Calculated properties

a-(SiO₂)₀.₈₄₄(Y₂O₃)₀.₁₅₆; HSE06 (remark: a learned potential made the glass); calculated electronic gap counting tail states 5.723 eV
amorphous SiO<sub>2</sub>-Y<sub>2</sub>O<sub>3</sub>-MgO (molar ratio 62.4:27.4:10.2); HSE06 (remark: a learned potential made the glass); calculated electronic gap counting tail states 5.720 eV
amorphous Al66Si23Ta11 oxide; r²SCAN (remark: a learned potential made the glass); calculated electronic gap counting tail states 3.952 eV
a-Si₀.₆₃Y₀.₃₇O₁.₄₁₂N₀.₂₆₉; HSE06 (remark: a learned potential made the glass); calculated electronic gap counting tail states 4.850 eV
a-(SiO₂)₀.₇₀₇(Sc₂O₃)₀.₁₁₆(Y₂O₃)₀.₁₀₄(TiO₂)₀.₀₇₃; HSE06 (remark: a learned potential made the glass); calculated electronic gap counting tail states 5.107 eV